MgPd2Bi in P4/mmm | DFT-r2SCAN | cell volume 73.80 Å³ | number of formula units Z 1 | volume per atom 18.45 Å³